DFT results

Formula	Functional	Work of separation per unit area [J m-2]	Shortest interfacial contact distance [angstrom]	Interface dipole barrier [eV]
P-3m1 SnS2(0001)/Fm-3m SrSe(100)	r2SCAN+rVV10	0.337	3.38	0.600